[DFT (r2SCAN)] Pd2GaAl8 (C2/m): absorption of a small sphere in water (400 to 700 nm) = 7.2 μm²/μm³, absorption of a small sphere in water (700 to 1350 nm) = 2.6 μm²/μm³
[DFT (r2SCAN)] Au₃Ca₂P (Pmm2): interband ε2 (3 eV) = 10, interband ε2 (5 eV) = 5.3
[r2SCAN+U+rVV10] TiInK₂I₆ (P1): electron density of states mass = 5.8 m_e, effective density of conduction states at 300 K = 3.5e+20 per cm³, distance to the next conduction band of its spin = 0.09 eV, hole mass = 2.0 m_e, hole density of states mass = 3.0 m_e, effective density of valence states at 300 K = 1.3e+20 per cm³
[DFT (r2SCAN)] AuVSc₂N (P4/mmm): states at the Fermi level = 0.42 per eV per atom